Simulation summary

When Ca$_3$Au (Pnma) is calculated with r²SCAN, the cell volume is 527.0 Å³ and the number of atoms in the cell is 16.
When Hf$_3$ZrCl$_8$ (Cm) is calculated with rVV10, the volume of the unit cell (24 atoms) is 519.0 Å³.
We ran DFT-LDA on PuMn2Si2 (I4/mmm) and found that its conventional cell volume (10 atoms) is 145.5 Å³ and its volume per atom is 14.55 Å³.
We ran DFT-LDA on TaNbCo$_3$Cu (R3m) and found that its cell volume V (hexagonal axes) is 218.5 Å³ and its number of formula units Z is 3.
When Nb$_2$O$_5$ (niobia) (I4/mmm) is calculated with MACE-MPA-0+D3(BJ) (machine-learned potential), the unit cell volume (14 atoms) is 269.8 Å³ and the volume per atom is 19.27 Å³.
When BaPtAlSn$_2$ (Imm2) is calculated with HSE, the unit cell volume (Z = 2) is 251.7 Å³.
When SiHfS$_4$ (Cmmm) is calculated with PET-OMAD-S (machine-learned potential), the unit cell volume (Z = 2) is 231.0 Å³.
When ScWB2 (Cmcm) is calculated with r²SCAN, the unit cell volume is 189.9 Å³, the number of atoms in the cell is 16 and the volume per atom is 11.87 Å³.
We ran GGA-PBE on SrBaZr$_2$O$_6$ (P4/mmm) and found that its cell volume (10 atoms) is 148.8 Å³ and its volume per atom is 14.88 Å³.
When BaBe$_4$O$_5$ (Fmm2) is calculated with r²SCAN, the cell volume is 453.6 Å³ and the number of atoms in the cell is 40.
When Ga$_2$BAs$_3$O$_{12}$ (P6$_3$/m) is calculated with r²SCAN, the cell volume V is 434.9 Å³ and the number of formula units Z is 2.
When VCo2 (Fd-3m) is calculated with MACE-MPA-0 (machine-learned potential), the conventional cell volume (24 atoms) is 280.4 Å³.
When BaLa$_2$Ca$_3$ (P4/mmm) is calculated with HSE, the unit cell volume is 272.4 Å³, the number of atoms in the cell is 6 and the volume per atom is 45.40 Å³.
When La$_2$SeF$_2$Cl$_2$ (R$\bar{3}$m) is calculated with rVV10, the unit cell volume (hexagonal axes, 21 atoms) is 480.3 Å³.
When Ba$_2$NiWO$_6$ (barium nickel tungstate) (Fm$\bar{3}$m) is calculated with MS2, the cell volume V (Z = 4) is 521.2 Å³.
When MnFe$_3$Ni$_{12}$ (P4/mmm) is calculated with GGA-PBEsol, the cell volume is 170.7 Å³, the number of atoms in the cell is 16 and the volume per atom is 10.67 Å³.
We ran MACE-MPA-0 (machine-learned potential) on Ag2TaNbO6 (R3) and found that its unit cell volume (hexagonal axes) is 380.4 Å³, its number of formula units Z is 3 and its volume per atom is 12.68 Å³.
When K$_3$SiCl$_7$ (P4/mbm) is calculated with r²SCAN, the unit cell volume is 592.1 Å³ and the number of formula units Z is 2.
We ran r²SCAN on MgTi$_2$TaN$_4$ (P4/mmm) and found that its unit-cell volume (8 atoms) is 78.56 Å³ and its volume per atom is 9.820 Å³.
When MgZnGa4O8 (Amm2) is calculated with MACE-MPA-0+D3(BJ) (machine-learned potential), the unit cell volume is 268.4 Å³, the number of formula units Z is 2 and the volume per atom is 9.585 Å³.
We ran r²SCAN on NiRh$_2$O$_4$ (nickel rhodite) (I4$_1$/amd) and found that its cell volume V is 306.6 Å³ and its number of atoms in the cell is 28.
We ran r²SCAN+rVV10 on SnVS$_2$ (P$\bar{6}$m2) and found that its unit-cell volume (4 atoms) is 76.80 Å³.
We ran r²SCAN+rVV10 on K$_3$Br$_2$F (Pnma) and found that its unit cell volume (Z = 4) is 721.9 Å³.
We ran r²SCAN on SnGe$_7$ (I$\bar{4}$2m) and found that its conventional cell volume (16 atoms) is 388.1 Å³.